Simulation summary

W4TiZr (F-43m) by r²SCAN → cell volume V 428.6 Å³, number of atoms in the cell 24, volume per atom 17.86 Å³
Nb2Se5 (Pmma) by GGA-PBEsol → cell volume V 358.4 Å³, number of atoms in the cell 14, volume per atom 25.60 Å³
Li3LaAs2 (P-3m1) by GGA-PBEsol → cell volume V (6 atoms) 111.9 Å³
Mo5Zr3 (Im-3m) by GGA-PBEsol → cell volume V 274.7 Å³, number of formula units Z 2